Computed values

Th2Co2In (space group Cmmm, No. 65) was studied in r2SCAN+rVV10, where its conventional cell volume (10 atoms) equals 211.2 Å³ and its volume per atom equals 21.12 Å³.
CaCu2SiAs (space group I4mm) was studied in GGA-PBEsol, where its cell volume V equals 163.3 Å³ and its number of atoms in the cell equals 10.
Within LAK, Zr2N (space group P42/mnm) is found to have a cell volume V (6 atoms) of 100.0 Å³.
wurtzite cadmium sulfide (space group P6_3mc, No. 186) was studied in r2SCAN+rVV10, where its unit-cell volume (4 atoms) equals 100.2 Å³.